Computed values

TiVRh in Cmmm was studied in r2SCAN meta-GGA, where its PDOS(E$_{F}$) of titanium 3d orbitals per eV per atom of Ti equals 0.43, its PDOS(E$_{F}$) of vanadium 3d orbitals per eV per atom of V equals 0.57 and its PDOS(E$_{F}$) of rhodium 4d orbitals per eV per atom of Rh equals 0.35.

Within r2SCAN meta-GGA, Ru$_{2}$MnSi in P4/mmm, No. 123 is found to have a PDOS(E$_{F}$) of ruthenium 4d orbitals per eV per atom of Ru of 0.37, a PDOS(E$_{F}$) of manganese 3d orbitals per eV per atom of Mn of 0.31 and a PDOS(E$_{F}$) of silicon 3p orbitals per eV per atom of Si of 0.033.

CaYZn$_{3}$ in Cmcm, No. 63 was studied in r2SCAN meta-GGA, where its PDOS(E$_{F}$) of calcium 3d orbitals per eV per atom of Ca equals 0.74, its PDOS(E$_{F}$) of yttrium 4d orbitals per eV per atom of Y equals 1.52 and its PDOS(E$_{F}$) of zinc 3d orbitals per eV per atom of Zn equals 0.011.

Sr3Ca5Mn3Fe5O24 in P1 was studied in r2SCAN+U, where its PDOS(E$_{F}$) of strontium 4d orbitals per eV per atom of Sr equals 0.005, its PDOS(E$_{F}$) of calcium 3d orbitals per eV per atom of Ca equals 0.005, its PDOS(E$_{F}$) of manganese 3d orbitals per eV per atom of Mn equals 0.089, its PDOS(E$_{F}$) of iron 3d orbitals per eV per atom of Fe equals 0.15 and its PDOS(E$_{F}$) of oxygen 2p orbitals per eV per atom of O equals 0.14.

Hf$_{2}$PtAg$_{3}$ in P4mm, No. 99 was studied in r2SCAN meta-GGA, where its PDOS(E$_{F}$) of hafnium 5d orbitals per eV per atom of Hf equals 0.48, its PDOS(E$_{F}$) of platinum 5d orbitals per eV per atom of Pt equals 0.11 and its PDOS(E$_{F}$) of silver 4d orbitals per eV per atom of Ag equals 0.025.

Mg12In3Ga in P4/mmm was studied in r2SCAN meta-GGA, where its PDOS(E$_{F}$) of indium 5s orbitals per eV per atom of In equals 0.060, its PDOS(E$_{F}$) of indium 5p orbitals per eV per atom of In equals 0.63, its PDOS(E$_{F}$) of gallium 4s orbitals per eV per atom of Ga equals 0.052 and its PDOS(E$_{F}$) of gallium 4p orbitals per eV per atom of Ga equals 0.65.

SrHf$_{2}$S$_{4}$ in Cmcm, No. 63 was studied in r2SCAN meta-GGA, where its PDOS(E$_{F}$) of strontium 4d orbitals per eV per atom of Sr equals 0.046, its PDOS(E$_{F}$) of hafnium 5d orbitals per eV per atom of Hf equals 0.76 and its PDOS(E$_{F}$) of sulfur 3p orbitals per eV per atom of S equals 0.061.

Within r2SCAN meta-GGA, Ti2Pd3Ag in P4mm is found to have a PDOS(E$_{F}$) of titanium 3d orbitals per eV per atom of Ti of 0.58, a PDOS(E$_{F}$) of palladium 4d orbitals per eV per atom of Pd of 0.095 and a PDOS(E$_{F}$) of silver 4d orbitals per eV per atom of Ag of 0.023.

Within r2SCAN meta-GGA, Nb2RuB2 in P4/mbm is found to have a PDOS(E$_{F}$) of niobium 4d orbitals per eV per atom of Nb of 0.67, a PDOS(E$_{F}$) of ruthenium 4d orbitals per eV per atom of Ru of 0.72 and a PDOS(E$_{F}$) of boron 2p orbitals per eV per atom of B of 0.089.

Within r2SCAN meta-GGA, layered perovskite Na$_{2}$Eu$_{2}$Ti$_{3}$O$_{10}$ is found to have a PDOS(E$_{F}$) of europium 5d orbitals per eV per atom of Eu of 0.025, a PDOS(E$_{F}$) of europium 4f orbitals per eV per atom of Eu of 2.18, a PDOS(E$_{F}$) of titanium 3d orbitals per eV per atom of Ti of 0.009 and a PDOS(E$_{F}$) of oxygen 2p orbitals per eV per atom of O of 0.16.

FeNi$_{2}$Cu in I4/mmm, No. 139 was studied in r2SCAN meta-GGA, where its PDOS(E$_{F}$) of iron 3d orbitals per eV per atom of Fe equals 0.46, its PDOS(E$_{F}$) of nickel 3d orbitals per eV per atom of Ni equals 0.41 and its PDOS(E$_{F}$) of copper 3d orbitals per eV per atom of Cu equals 0.14.

La2NiRh2 in Cmce was studied in r2SCAN meta-GGA, where its PDOS(E$_{F}$) of lanthanum 5d orbitals per eV per atom of La equals 0.38, its PDOS(E$_{F}$) of lanthanum 4f orbitals per eV per atom of La equals 0.032, its PDOS(E$_{F}$) of nickel 3d orbitals per eV per atom of Ni equals 0.53 and its PDOS(E$_{F}$) of rhodium 4d orbitals per eV per atom of Rh equals 0.24.

Within r2SCAN meta-GGA, NbW5Mo6 in Immm is found to have a PDOS(E$_{F}$) of niobium 4d orbitals per eV per atom of Nb of 0.28, a PDOS(E$_{F}$) of tungsten 5d orbitals per eV per atom of W of 0.28 and a PDOS(E$_{F}$) of molybdenum 4d orbitals per eV per atom of Mo of 0.48.

Within r2SCAN meta-GGA, MgNiRuSn in F-43m is found to have a PDOS(E$_{F}$) of nickel 3d orbitals per eV per atom of Ni of 0.61, a PDOS(E$_{F}$) of ruthenium 4d orbitals per eV per atom of Ru of 0.78, a PDOS(E$_{F}$) of tin 5s orbitals per eV per atom of Sn of 0.020 and a PDOS(E$_{F}$) of tin 5p orbitals per eV per atom of Sn of 0.27.

Within r2SCAN meta-GGA, CaYCuZn in F-43m, No. 216 is found to have a PDOS(E$_{F}$) of calcium 3d orbitals per eV per atom of Ca of 0.43, a PDOS(E$_{F}$) of yttrium 4d orbitals per eV per atom of Y of 1.15, a PDOS(E$_{F}$) of copper 3d orbitals per eV per atom of Cu of 0.10 and a PDOS(E$_{F}$) of zinc 3d orbitals per eV per atom of Zn of 0.009.

Within r2SCAN meta-GGA, WRh2Pt2 in C2/m is found to have a PDOS(E$_{F}$) of tungsten 5d orbitals per eV per atom of W of 0.74, a PDOS(E$_{F}$) of rhodium 4d orbitals per eV per atom of Rh of 1.23 and a PDOS(E$_{F}$) of platinum 5d orbitals per eV per atom of Pt of 0.81.

Ca5Pt2Ga in I4/mcm was studied in r2SCAN meta-GGA, where its PDOS(E$_{F}$) of calcium 3d orbitals per eV per atom of Ca equals 0.17, its PDOS(E$_{F}$) of platinum 5d orbitals per eV per atom of Pt equals 0.042, its PDOS(E$_{F}$) of gallium 4s orbitals per eV per atom of Ga equals 0.026 and its PDOS(E$_{F}$) of gallium 4p orbitals per eV per atom of Ga equals 0.40.

W$_{2}$CoPt in I4/mmm, No. 139 was studied in r2SCAN meta-GGA, where its PDOS(E$_{F}$) of tungsten 5d orbitals per eV per atom of W equals 0.63, its PDOS(E$_{F}$) of cobalt 3d orbitals per eV per atom of Co equals 0.48 and its PDOS(E$_{F}$) of platinum 5d orbitals per eV per atom of Pt equals 0.32.

Within r2SCAN+U, BaFeRuO6 in P312 is found to have a PDOS(E$_{F}$) of barium 5d orbitals per eV per atom of Ba of 0.013, a PDOS(E$_{F}$) of iron 3d orbitals per eV per atom of Fe of 0.20, a PDOS(E$_{F}$) of ruthenium 4d orbitals per eV per atom of Ru of 0.19 and a PDOS(E$_{F}$) of oxygen 2p orbitals per eV per atom of O of 0.16.

Fe$_{6}$RhIr$_{3}$ in P2$_{1}$/m, No. 11 was studied in r2SCAN meta-GGA, where its PDOS(E$_{F}$) of iron 3d orbitals per eV per atom of Fe equals 0.53, its PDOS(E$_{F}$) of rhodium 4d orbitals per eV per atom of Rh equals 0.20 and its PDOS(E$_{F}$) of iridium 5d orbitals per eV per atom of Ir equals 0.17.

Rh$_{4}$Sn$_{3}$Si in Pm, No. 6 was studied in r2SCAN meta-GGA, where its PDOS(E$_{F}$) of rhodium 4d orbitals per eV per atom of Rh equals 0.38, its PDOS(E$_{F}$) of tin 5s orbitals per eV per atom of Sn equals 0.054, its PDOS(E$_{F}$) of tin 5p orbitals per eV per atom of Sn equals 0.30 and its PDOS(E$_{F}$) of silicon 3p orbitals per eV per atom of Si equals 0.26.

Ca$_{4}$In$_{2}$Ga in R-3m, No. 166 was studied in r2SCAN meta-GGA, where its PDOS(E$_{F}$) of calcium 3d orbitals per eV per atom of Ca equals 0.33, its PDOS(E$_{F}$) of indium 5s orbitals per eV per atom of In equals 0.007, its PDOS(E$_{F}$) of indium 5p orbitals per eV per atom of In equals 1.25, its PDOS(E$_{F}$) of gallium 4s orbitals per eV per atom of Ga equals 0.12 and its PDOS(E$_{F}$) of gallium 4p orbitals per eV per atom of Ga equals 0.13.

La$_{2}$Pd$_{2}$Pt$_{4}$Si in I4/mmm, No. 139 was studied in r2SCAN meta-GGA, where its PDOS(E$_{F}$) of lanthanum 5d orbitals per eV per atom of La equals 0.31, its PDOS(E$_{F}$) of lanthanum 4f orbitals per eV per atom of La equals 0.050, its PDOS(E$_{F}$) of palladium 4d orbitals per eV per atom of Pd equals 0.19, its PDOS(E$_{F}$) of platinum 5d orbitals per eV per atom of Pt equals 0.29 and its PDOS(E$_{F}$) of silicon 3p orbitals per eV per atom of Si equals 0.37.

ZrPd$_{3}$Au$_{2}$ in Cmmm, No. 65 was studied in r2SCAN meta-GGA, where its PDOS(E$_{F}$) of zirconium 4d orbitals per eV per atom of Zr equals 0.66, its PDOS(E$_{F}$) of palladium 4d orbitals per eV per atom of Pd equals 0.13 and its PDOS(E$_{F}$) of gold 5d orbitals per eV per atom of Au equals 0.079.

Within r2SCAN meta-GGA, Sc3PdCu2Al3 in P-62m is found to have a PDOS(E$_{F}$) of scandium 3d orbitals per eV per atom of Sc of 0.76, a PDOS(E$_{F}$) of palladium 4d orbitals per eV per atom of Pd of 0.13, a PDOS(E$_{F}$) of copper 3d orbitals per eV per atom of Cu of 0.095 and a PDOS(E$_{F}$) of aluminum 3p orbitals per eV per atom of Al of 0.39.

YCu$_{8}$In$_{3}$ in R3m, No. 160 was studied in r2SCAN meta-GGA, where its PDOS(E$_{F}$) of yttrium 4d orbitals per eV per atom of Y equals 0.26, its PDOS(E$_{F}$) of copper 3d orbitals per eV per atom of Cu equals 0.061, its PDOS(E$_{F}$) of indium 5s orbitals per eV per atom of In equals 0.047 and its PDOS(E$_{F}$) of indium 5p orbitals per eV per atom of In equals 0.27.

Ni4Cu4Zn in I4/mmm was studied in r2SCAN meta-GGA, where its PDOS(E$_{F}$) of nickel 3d orbitals per eV per atom of Ni equals 0.86, its PDOS(E$_{F}$) of copper 3d orbitals per eV per atom of Cu equals 0.13 and its PDOS(E$_{F}$) of zinc 3d orbitals per eV per atom of Zn equals 0.009.

Within r2SCAN meta-GGA, CaCu$_{4}$Ge$_{2}$ in R-3m, No. 166 is found to have a PDOS(E$_{F}$) of calcium 3d orbitals per eV per atom of Ca of 0.19, a PDOS(E$_{F}$) of copper 3d orbitals per eV per atom of Cu of 0.12, a PDOS(E$_{F}$) of germanium 4s orbitals per eV per atom of Ge of 0.027 and a PDOS(E$_{F}$) of germanium 4p orbitals per eV per atom of Ge of 0.48.

Within r2SCAN meta-GGA, PtAg$_{6}$Au in P4/mmm, No. 123 is found to have a PDOS(E$_{F}$) of platinum 5d orbitals per eV per atom of Pt of 0.21, a PDOS(E$_{F}$) of silver 4d orbitals per eV per atom of Ag of 0.037 and a PDOS(E$_{F}$) of gold 5d orbitals per eV per atom of Au of 0.043.

Within r2SCAN meta-GGA, YPtAu in I4mm, No. 107 is found to have a PDOS(E$_{F}$) of yttrium 4d orbitals per eV per atom of Y of 0.62, a PDOS(E$_{F}$) of platinum 5d orbitals per eV per atom of Pt of 0.13 and a PDOS(E$_{F}$) of gold 5d orbitals per eV per atom of Au of 0.027.

CrAuAl2 in P4/mmm was studied in r2SCAN meta-GGA, where its PDOS(E$_{F}$) of chromium 3d orbitals per eV per atom of Cr equals 0.61, its PDOS(E$_{F}$) of gold 5d orbitals per eV per atom of Au equals 0.086 and its PDOS(E$_{F}$) of aluminum 3p orbitals per eV per atom of Al equals 0.21.

Rb3YTh2Te6 in C2/m was studied in r2SCAN+rVV10, where its PDOS(E$_{F}$) of yttrium 4d orbitals per eV per atom of Y equals 1.13, its PDOS(E$_{F}$) of thorium 6d orbitals per eV per atom of Th equals 1.62, its PDOS(E$_{F}$) of thorium 5f orbitals per eV per atom of Th equals 0.45, its PDOS(E$_{F}$) of tellurium 5s orbitals per eV per atom of Te equals 0.004 and its PDOS(E$_{F}$) of tellurium 5p orbitals per eV per atom of Te equals 0.095.